First-principles data

Within r²SCAN, FeCo3B2 [Fmm2] is found to have a net magnetic moment μ of 1.09 Bohr magnetons per atom.

Within r2SCAN+U, monoclinic TaMnLaSrO6 [Pc] is found to have a size of the La NMR quadrupolar coupling CQ of 53.6 MHz, a frequency of the uppermost La NQR line of 11.4 MHz, an EFG Vzz (Mn) of 0.58 ×10²¹ V/m², a ηQ(Mn) of 0.94, a size of the Mn NMR quadrupolar coupling CQ of 4.61 MHz and a frequency of the uppermost Mn NQR line of 1.23 MHz.

trigonal SnCoZnF6 [P312] was studied in r2SCAN+U, where its net magnetic moment μ equals 0.00 Bohr magnetons per atom.

orthorhombic Sn2AuAgSe4 [Fmm2] was studied in r2SCAN+rVV10, where its unscreened plasma frequency equals 2.98 eV, its square root of the mean-square Fermi velocity equals 7.91 ×10⁵ m/s, its ρ0 × λ equals 48.5 ×10⁻¹⁶ Ω m², its smallest principal plasma frequency equals 0.90 eV, its max. plasma freq. equals 4.95 eV and its best-axis ρλ equals 18.4 ×10⁻¹⁶ Ω m².

Within r2SCAN+U, trigonal NpLiKBr6 [P-31c] is found to have a net magnetic moment μ of 0.33 Bohr magnetons per atom.

Within HSE, cubic CdGaCuPt [F-43m] is found to have a formation energy of -0.33 eV/atom.

Within GGA-PBEsol, FeCu9Zn2 [P4/mmm] is found to have a net magnetic moment μ of 0.25 Bohr magnetons per atom.

tetragonal In2AgMnTe4 [I-42m] (+3% biaxial strain parallel to (001)) was studied in GGA-PBEsol, where its unit cell dimension a equals 6.681 Å, its lattice parameter c equals 11.93 Å, its mass per unit volume equals 5.630 g cm⁻³, its mean nearest-neighbour distance equals 2.722 Å, its shortest In–neighbor distance in the first coordination shell equals 2.884 Å and its longest In bond length in the first coordination shell equals 2.884 Å.

Si_Sb in monoclinic SnCdSbP [Cc] was studied in a hydrogen-like model (on r2SCAN+rVV10's band mass) (remark: a hydrogen-like estimate), where its energy of the defect's acceptor level (E_VBM = 0) equals 0.02 eV and its depth of the defect's deepest level from the nearer band edge equals 0.02 eV.

Within r²SCAN, SrMgZnIn2 [I-4m2] is found to have a size of the Mg NMR quadrupolar coupling CQ of 3.47 MHz, a frequency of the uppermost Mg NQR line of 1.04 MHz, an EFG Vzz (Zn) of -0.71 ×10²¹ V/m², a ηQ(Zn) of 0.00, a size of the Zn NMR quadrupolar coupling CQ of 2.08 MHz and a frequency of the uppermost Zn NQR line of 0.624 MHz.

monoclinic Ga3Ir2Sr2 [C2/m] was studied in r²SCAN, where its CIE L* equals 73, its CIELAB a* equals 2, its CIE b* equals 8 and its C* equals 9.

Within LDA, Br_Te in monoclinic ordered PtSe1.5Te0.5 [Pm] (on 1 of 4 sublattice sites) is found to have an average DOS within approximately ±0.4 eV of the Fermi level of 0.359 states/eV per atom.

Within HSE, rhombohedral CrSbF6 [R-3] is found to have a frequency of the lowest Γ-point optical mode (negative values denote imaginary frequencies) of 58.11 cm^-1.

Within r²SCAN, tetragonal Ga4ZnPt3La2 [P-4m2] is found to have a cell volume per atom of 19.6 Å3/atom.

LaPd3Se4 [Pm-3n] was studied in r2SCAN, harmonic, where its r2SCAN frequency of the lowest optical mode at Γ (negative values denote imaginary frequencies) equals 18 cm^-1, its ω_max(Γ) (r2SCAN, no LO-TO splitting) equals 231 cm^-1, its lowest wavenumber of the cell-doubling phonons calculated with r2SCAN (negative if imaginary) equals 33 cm^-1, its max. imag. phonon freq. (r2SCAN, listed as negative, 0 if none) equals 0 cm^-1, its max. phonon freq. (r2SCAN) equals 231 cm^-1 and its mean phonon wavenumber at the r²SCAN level equals 138 cm^-1.

trigonal RuTiCaO6 [P-3] was studied in r²SCAN, where its 3d-projected electron count per Ti site in the occupied bands equals 1.9, its barycentre of the filled part of the Ti 3d band referenced to the Fermi energy equals -3.66 eV, its 4d-projected electron count per Ru site in the occupied bands equals 5.4, its barycentre of the filled part of the Ru 4d band referenced to the Fermi energy equals -4.94 eV, its 2p-projected electron count per O site in the occupied bands equals 4.9 and its barycentre of the filled part of the O 2p band referenced to the Fermi energy equals -2.96 eV.